Computed values

When lanthanum nickel phosphide (La3Ni6P5) (Pmmn) is calculated with DFT-r2SCAN, the volume of the conventional unit cell (28 atoms) is 446.9 Å³.